Task: estimate the DFT (r2SCAN) result for tetragonal BaPo₂ (P4₂/mnm).
Answer: volume per atom 52.0 A^3/atom

Task: estimate the PBE+D3(BJ) result for zincblende boron phosphide (biaxial ε_∥ = -4.5%, (111) plane).
Answer: directional harmonic mean hole mass ⟨1/m_h*⟩⁻¹ 0.289 m_0, strain energy E_s 72.97 meV atom⁻¹ and mean biaxial stress (tension positive) -24.17 GPa

Q: What does DFT (r2SCAN) give for orthorhombic indium oxyhydroxide (InO(OH)) (Pmn2₁)?
A: The ρ_calc is 6.12 g/cc, the energy relative to the most stable decomposition products is -3 meV atom⁻¹ and the E_coh is 4.18 eV atom⁻¹.
Measurements on InO(OH) (Pmn21) find a density of 6.25 g/cm³ (X-ray density).

Task: estimate the DFT (r2SCAN) result for orthorhombic CeRhAs (Pnma).
Answer: ρ_calc 8.72 g/cc and E_coh 5.35 eV atom⁻¹

Q: What does DFT (r2SCAN) give for tetragonal NaHf₂Pd₂ (I4/mmm) (NSP calculation)?
A: The calculated band gap is 0.00 eV.

Q: What does DFT (r2SCAN) give for trigonal RbK₂Li(SO₄)₂ (P3̄m1)?
A: The total (electronic + ionic) dielectric constant is 12.6.

Task: estimate the DFT (r2SCAN) result for hexagonal Gd₃CoRh₂Sn₃ (P6̄2m).
Answer: calculated band gap 0.00 eV

Task: estimate the WC result for B3 beryllium selenide.
Answer: calculated direct band gap 4.284 eV
In the lab, BeSe (F-43m) shows a smallest direct gap of 5.5 eV (zincblende, direct gap at zone centre).

Task: estimate the r2SCAN+rVV10 result for tetragonal CuZnAsSe₄ (I4̄).
Answer: net magnetic moment μ 0.00 μB/atom

Q: What does DFT (r2SCAN) give for rhombohedral Zn₂GaCr₃Se₈ (R3̄m)?
A: The ρ_calc is 5.55 g/cc, the energy relative to the most stable decomposition products is 34 meV atom⁻¹ and the E_coh is 3.41 eV atom⁻¹.

Task: estimate the DFT-PBE result for antiperovskite manganese copper nitride (Pm3̄m).
Answer: net magnetic moment μ 0.00 μB/atom

Q: What does DFT-PBEsol give for hexagonal Ru₃Ni (P6̄m2)?
A: The D(E) averaged from about 0.2 eV below to about 0.2 eV above E_F is 0.953 states/eV per atom, the average v_F is 4.063 10⁵ m/s, the shear modulus (VRH average) is 161.3 GPa, the isotropic Young's modulus in the Voigt–Reuss–Hill (VRH) scheme is 411.9 GPa, the second-order elastic constant C11 is 561.6 GPa and the second-order elastic constant C12 is 196.7 GPa.